Computed values

Experimentally, SnTe (Fm-3m) has a thermal conductivity of 9.1 W/(m K) (300 K). With Boltzmann equation in PET-MAD, on a structure that the potential relaxed and DFT didn't, we obtain for stannous telluride (R3m) (temperature: 300) a MLIP-BTE mean free path Λ_50 at 50% thermal conductivity accumulation at 300 K of 4.4 nm, a κ_L along a at 300 K (MLIP, BTE) of 2.09 W/mK, a BTE-calculated LTC along the b axis at 300 K using a machine-learning force field (MLFF) of 2.09 W/mK and a c-axis lattice thermal conductivity at 300 K from the Boltzmann transport equation with a machine-learned potential of 1.94 W/mK.